DFT results

At the r2SCAN level, Ga4N3As [P3m1] shows a unit cell volume (Z = 1) of 110.8 Å³.

According to r2SCAN+rVV10, YBi₄S₇ [No. 8] has a unit cell volume (24 atoms) of 614.9 Å³.

At the r2SCAN+rVV10 level, Li₄CuCl₅ [No. 139] shows a unit cell volume (Z = 2) of 326.6 Å³ and a volume per atom of 16.33 Å³.

At the PET-OMat-S (machine-learned potential) level, NaRhSe₂ [No. 166] shows a unit cell volume (hexagonal axes, Z = 3) of 251.1 Å³ and a volume per atom of 20.92 Å³.

According to PBEsol, NaLiTaNbO₆ [No. 146] has a unit cell volume (hexagonal axes) of 339.4 Å³ and a number of atoms in the cell of 30.

At the PBE level, MnO₂ [No. 141] (remark: not the ground state) shows a unit cell volume (12 atoms) of 127.0 Å³ and a volume per atom of 10.58 Å³.

According to SevenNet-0 (machine-learned potential), marcasite FeTe2 [Pnnm] has a unit cell volume (6 atoms) of 127.7 Å³.

According to r2SCAN, SrB₁₂Cl₁₂ [No. 159] has a unit cell volume (Z = 2) of 1049 Å³.

At the PBE level, rock-salt NaCl shows a unit cell volume (8 atoms) of 183.2 Å³.

According to LAK, ScAl₃N₄ [No. 38] has a unit cell volume of 185.2 Å³, a number of formula units Z of 2 and a volume per atom of 11.57 Å³.

According to PBE, NaLiTa2O6 [R32] has a unit cell volume (hexagonal axes) of 349.0 Å³ and a number of formula units Z of 3.

According to r2SCAN, Ir₂PtCo₃ [No. 123] (remark: doubtful) has a unit cell volume (Z = 1) of 78.94 Å³.

According to PBEsol, Sr₂CaSe₃ [No. 63] has a unit cell volume (Z = 4) of 684.9 Å³.

According to r2SCAN, GaHf₃Zr₃TaO₁₆ [No. 1] has a unit cell volume of 264.0 Å³ and a number of atoms in the cell of 24.

At the MACE-MPA-0 (machine-learned potential) level, rutile-type ZrO₂ shows a unit cell volume of 79.98 Å³, a number of formula units Z of 2 and a volume per atom of 13.33 Å³.

According to PET-OMAD-S (machine-learned potential), Cs2NaZnF6 [Fm-3m] has a unit cell volume (Z = 4) of 646.5 Å³.